r2SCAN predicts that IrPS [P2₁3, cubic] has a conventional cell volume (12 atoms) of 182.0 Å³.

HSE06 predicts that copper aluminium ditelluride (CuAlTe₂) [R3m, rhombohedral] has a volume of the unit cell (hexagonal axes, Z = 3) of 333.6 Å³ and a volume per atom of 27.80 Å³.

BLYP predicts that CdPb₃S₄ [Pm3̄m, cubic] has a cell volume V of 217.9 Å³ and a number of atoms in the cell of 8.

r2SCAN predicts that yttrium diselenide (YSe₂) [C2/m, monoclinic] has a volume of the unit cell of 319.2 Å³ and a number of formula units Z of 4.

PBEsol gives Cu₅Al₂Ga [Fmmm, orthorhombic] a unit cell volume (Z = 4) of 398.4 Å³.

PET-MAD-S 1.6 (machine-learned potential) predicts that CsRbMg4Hg4As6 [Fmmm] has a unit-cell volume of 1724 Å³, a number of formula units Z of 4 and a volume per atom of 26.94 Å³.

PET-OMat-S (machine-learned potential) predicts that LaAuSi [P6̄m2, hexagonal] has a cell volume (Z = 1) of 70.47 Å³.

HSE06 predicts that Fe₇Mo₆ [R3̄m, rhombohedral] (remark: doubtful) has a conventional cell volume (hexagonal axes, 39 atoms) of 538.9 Å³.

r2SCAN gives Tl2CdZrS4 [C2/c] a unit cell volume (32 atoms) of 775.4 Å³.

r2SCAN predicts that W₂Ni₆SiGe₃ [I4mm, tetragonal] has a cell volume V of 295.8 Å³ and a number of formula units Z of 2.

rVV10 predicts that Hg7Sn [Fm-3m] has a volume of the conventional unit cell (Z = 4) of 882.6 Å³.

PBE predicts that Rb2NiF6 [Fm-3m] has a volume of the conventional unit cell of 641.4 Å³, a number of atoms in the cell of 36 and a volume per atom of 17.82 Å³.